DFT results

| Formula | Symmetry | Method | Remark | Result |
|---|---|---|---|---|
| Ge1 Sb4 Se4 | P3̄m1 | r2SCAN+D4 | - | volume of the unit cell (Z = 1) 247.8 Å³ |
| Al3 Ca1 Si1 | I4mm | DFT (r2SCAN) | - | cell volume V 200.2 Å³; number of atoms in the cell 10 |
| Au1 Cu1 Se1 | Cmcm | SOGGA11 | - | conventional cell volume (12 atoms) 242.2 Å³ |
| Ba1 Mg2 Ni3 | P4/mmm | DFT (r2SCAN) | - | cell volume 105.0 Å³; number of atoms in the cell 6; volume per atom 17.50 Å³ |
| Co1 Ni1 Os1 Si6 | Imm2 | DFT-LDA | - | volume of the conventional unit cell 240.3 Å³; number of formula units Z 2; volume per atom 13.35 Å³ |
| Ag16 Cu8 P7 Re1 Se32 | P1 | DFT (r2SCAN) | - | unit cell volume (Z = 1) 1470 Å³ |
| Ge4 Pt4 Zr3 | Immm | DFT (r2SCAN) | - | volume of the unit cell (Z = 2) 378.7 Å³ |
| Cr1 Cu3 Se2 Te2 | Cmm2 | hybrid DFT (HSE06) | - | unit cell volume 399.8 Å³; number of atoms in the cell 16 |
| H1 Li1 O6 P2 | C2/c | DFT (r2SCAN) | - | volume of the conventional unit cell (Z = 4) 473.2 Å³ |
| ZnReO3 | R-3 | SevenNet-0 (machine-learned potential) | doubtful: it relaxed to a cell whose proportions differ from the given one's by over 8% | conventional cell volume (hexagonal axes) 332.1 Å³; number of formula units Z 6 |
| Bi2ZrMoO8 | C2 | hybrid DFT (HSE06) | - | unit-cell volume 322.6 Å³; number of formula units Z 2 |
| O6 Os2 Ra1 | P1̄ | hybrid DFT (HSE06) | - | unit cell volume 232.6 Å³; number of formula units Z 2 |